{"compound": "Nb2Co2AlBi", "space_group": "I-42d", "system": "at 600 K", "method": "r2SCAN meta-GGA", "frequency below which heat is carried (50%) [cm-1]": 64, "frequency below which heat is carried (90%) [cm-1]": 140}
{"compound": "MgZnTi2O6", "space_group": "R3", "system": "calculated at 300 K", "method": "r2SCAN meta-GGA", "frequency below which heat is carried (50%) [cm-1]": 69, "frequency below which heat is carried (90%) [cm-1]": 208}
{"compound": "bridgmanite (MgSiO3)", "system": "calculated at 600 K", "method": "r2SCAN meta-GGA", "frequency below which heat is carried (50%) [cm-1]": 134, "frequency below which heat is carried (90%) [cm-1]": 502}
{"compound": "In4Sb3As", "space_group": "P-43m", "system": "calculated at 600 K", "method": "r2SCAN+rVV10", "frequency below which heat is carried (50%) [cm-1]": 27, "frequency below which heat is carried (90%) [cm-1]": 74}
{"compound": "CuPt2S4", "space_group": "P2/m", "system": "at 300 K", "method": "r2SCAN meta-GGA", "frequency below which heat is carried (50%) [cm-1]": 45, "frequency below which heat is carried (90%) [cm-1]": 99}
{"compound": "CoMn3O8", "space_group": "R-3m", "system": "calculated at 300 K", "method": "r2SCAN+U+rVV10", "frequency below which heat is carried (50%) [cm-1]": 133, "frequency below which heat is carried (90%) [cm-1]": 279}
{"compound": "defect chalcopyrite ZnGa2Se4", "system": "calculated at 300 K", "method": "r2SCAN meta-GGA", "frequency below which heat is carried (50%) [cm-1]": 41, "frequency below which heat is carried (90%) [cm-1]": 74}
{"compound": "Ba2MgSbAs", "space_group": "Cmc21", "system": "at 600 K", "method": "r2SCAN+rVV10", "frequency below which heat is carried (50%) [cm-1]": 28, "frequency below which heat is carried (90%) [cm-1]": 75}
{"compound": "Rb4La3CeSe8", "space_group": "R-3m", "system": "at 600 K", "method": "r2SCAN+rVV10", "frequency below which heat is carried (50%) [cm-1]": 48, "frequency below which heat is carried (90%) [cm-1]": 98}
{"compound": "MnSbSe2I", "space_group": "C2/m", "system": "at 300 K", "method": "r2SCAN+rVV10", "frequency below which heat is carried (50%) [cm-1]": 35, "frequency below which heat is carried (90%) [cm-1]": 99}
{"compound": "Ba4TeS3", "space_group": "Cmmm", "system": "at 600 K", "method": "r2SCAN+rVV10", "frequency below which heat is carried (50%) [cm-1]": 31, "frequency below which heat is carried (90%) [cm-1]": 84}
{"compound": "MgZrTeO6", "space_group": "P-31c", "system": "at 300 K", "method": "r2SCAN meta-GGA", "frequency below which heat is carried (50%) [cm-1]": 75, "frequency below which heat is carried (90%) [cm-1]": 249}